Calculated properties

TaFr2At6 in I4/mmm; r2SCAN+rVV10; max. atomic-sphere spin moment m_s: 0.72 μ_B